{"formula": "MoVB4", "sg": "Immm", "xc": "PET-OMat-S (machine-learned potential)", "conventional cell volume (Z = 2) [Å³]": 100.2}